First-principles data

Al1 Ga1 In4 N6 (space group Pm), +1% uniaxial strain along [100] by DFT-HSE06 → distance from nitrogen to the furthest atom in its first coordination sphere 2.190 angstrom, average Poisson strain -0.290 %